1. Pt7Ag (Fm-3m): MACE-MPA-0 (machine-learned potential) cell volume V (32 atoms) 503.3 Å³
2. CsPdUS3 (Cmcm): r2SCAN+rVV10 cell volume V 615.4 Å³, number of atoms in the cell 24
3. Hf6RhSe2 (P-62m): r²SCAN cell volume V (Z = 1) 173.2 Å³
4. Ti2AlN MAX phase: GGA-PBEsol cell volume V 103.0 Å³, number of atoms in the cell 8